ordered Cu3Te1.5Se0.5 [R3]
functional: MACE-MPA-0 (machine-learned potential)
unit cell volume (hexagonal axes): 590.5 Å³
number of atoms in the cell: 30

NZr2 [I4_1/amd]
functional: rev-vdW-DF2
unit cell volume: 195.3 Å³
number of atoms in the cell: 12
volume per atom: 16.27 Å³